Simulation summary

Task: estimate the r2SCAN+rVV10 result for RbAuBrCl2 (space group C2/m).
Answer: convex hull distance ΔE$_{hull}$ 10 meV per atom, cohesive energy (E$_{coh}$) 2.90 eV/atom, mass per unit volume 4.82 g/cm3 and ΔH$_{f}$ (incl. SOC) -1.148 eV/atom